First-principles data

[r²SCAN] kalicinite (potassium hydrogen carbonate): r2SCAN gap without SOC = 5.97 eV
[r²SCAN] AgFPbSe in P4/nmm, No. 129: r2SCAN gap without SOC = 1.53 eV
[r²SCAN] barium peroxide in P21/c, No. 14: r2SCAN gap without SOC = 3.17 eV
[r²SCAN] AgK2NbO4 in I-4, No. 82: r2SCAN gap without SOC = 2.46 eV